Compound & Space group & System & Theory & Remark & Energy of substitution [eV] \\
\hline
orthorhombic Si$_4$C$_3$Ge & Pmn2$_1$, #31 & As$_{\mathrm{C}}$ defect (site 1 of 3), site fraction 1/12 & MS-PBEl & doubtful: it includes the strain energy of another functional's geometry & 2.5 \\
hexagonal CuYSi & P6$_3$/mmc, #194 & Al$_{\mathrm{Si}}$ defect, site fraction 1/8 & PET-OMat-S (machine-learned potential) & - & 1.0 \\